According to MS-B86bl, B2 MgY (Pm-3m) has a volume of the unit cell of 56.18 Å³, a number of formula units Z of 1 and a volume per atom of 28.09 Å³. At the DFT-r2SCAN level, ScAsO3 (Pnma) shows a unit cell volume (20 atoms) of 238.2 Å³. At the DFT-r2SCAN level, Bi3CoNb12O36 (P1) shows a cell volume V of 689.5 Å³, a number of atoms in the cell of 52 and a volume per atom of 13.26 Å³. According to DFT-HSE06, Li3NiMn2F12 (I41md) has a unit cell volume (72 atoms) of 783.4 Å³. According to PET-OMAD-S (machine-learned potential), Ag2CdGeS2Se2 (Fmm2) has a unit cell volume (32 atoms) of 765.4 Å³. At the DFT-r2SCAN level, CuAuWTe4 (Ama2) shows a unit-cell volume (Z = 4) of 859.3 Å³. According to r²SCANh, Hf3WN6 (Ia-3) has a cell volume V (80 atoms) of 972.0 Å³. According to DFT-r2SCAN, In3AlAs2Sb2 (Pmm2) has a volume of the unit cell of 241.7 Å³, a number of formula units Z of 1 and a volume per atom of 30.22 Å³. At the MACE-MPA-0 (machine-learned potential) level, triiron nitride (P6322) shows a unit cell volume of 81.86 Å³ and a number of formula units Z of 2. At the DFT-r2SCAN level, Sc2Pd2Si3 (Cmcm) shows a cell volume of 458.6 Å³ and a number of formula units Z of 4. At the DFT-PBEsol level, YInSe2 (R-3m) (remark: doubtful: it relaxed to a cell whose proportions differ from the given one's by over 8%) shows a conventional cell volume (hexagonal axes) of 325.7 Å³, a number of formula units Z of 3 and a volume per atom of 27.14 Å³. At the DFT-PBE level, NaTiH5 (P4/n) shows a volume of the conventional unit cell (14 atoms) of 113.0 Å³. At the PET-OMat-S (machine-learned potential) level, Hf2VC3 (C2/m) shows a volume of the unit cell (12 atoms) of 135.6 Å³. At the PET-OMat-S (machine-learned potential) level, Ba2Co3IrAs4 (C222) shows a unit cell volume (Z = 2) of 409.2 Å³ and a volume per atom of 20.46 Å³. At the optB86b-vdW level, CsAs4O6Br (P6/mmm) shows a unit cell volume (12 atoms) of 231.7 Å³. According to DFT-r2SCAN, UTaO5 (Pma2) has a cell volume V (14 atoms) of 197.0 Å³. According to MACE-MPA-0 (machine-learned potential), Sr2MgZnN (P4/mmm) has a unit cell volume of 121.1 Å³ and a number of formula units Z of 1. According to r²SCAN+D3(BJ), C10H8N3O6V (C2) has a cell volume of 547.7 Å³ and a number of formula units Z of 2. At the DFT-PBE level, CoScTaO5 (Cmc21) shows a unit cell volume (32 atoms) of 412.2 Å³. At the BEEF-vdW level, Nb8Pd (I4/mmm) shows a volume of the conventional unit cell of 322.6 Å³, a number of formula units Z of 2 and a volume per atom of 17.92 Å³. According to DFT (LDA), tetragonal germanium dioxide has a volume of the conventional unit cell (Z = 2) of 55.19 Å³. According to DFT-PBE, Sc3AlO6 (Cmc21) has a unit cell volume of 444.8 Å³ and a number of formula units Z of 4. According to SevenNet-l3i5 (machine-learned potential), scandium(III) selenide (R-3) has a unit cell volume (hexagonal axes, Z = 6) of 748.9 Å³. At the r²SCAN+U level, CsMnP4O12 (P21) shows a volume of the conventional unit cell (Z = 2) of 519.5 Å³.